Calculated properties

- dysprosium titanium germanide (DyTiGe) (space group P4/nmm): r²SCAN E_above_hull 0.0 meV per atom, DOS at the Fermi level 0.37 per eV per atom, band value of the electronic specific heat coefficient 2.64 mJ/(mol K²), mass per unit volume 7.49 g/cm³, M_tot (excl. 4f) 0.48 μB per formula unit
- a-GeSbTeSe (atomic ratio Ge:Sb:Te:Se = 42:24:11:23): r²SCAN+rVV10 (remark: a learned potential made the glass) phonon entropy S_ph (T = 300 K) 5.04 k_B per atom, ZPE 24.5 meV per atom
- HfCoNiIn (space group I-4m2): PBEsol+DMFT linear specific heat coefficient γ 16.272 mJ/(mol K²)
- intermetallic Cr3Ir5 (space group Amm2): r²SCAN E_above_hull 7 meV per atom, cohesive energy of the solid 6.00 eV per atom, DOS at the Fermi level 0.61 per eV per atom, band value of the electronic specific heat coefficient 11.52 mJ/(mol K²), mass per unit volume 16.96 g/cm³, ΔH_f (incl. SOC) -0.243 eV per atom